First-principles data

Task: estimate the PET-OMat-S (machine-learned potential) result for orthorhombic NbVPt8 (Cmmm).
Answer: unit cell volume 311.0 Å³, number of atoms in the cell 20 and volume per atom 15.55 Å³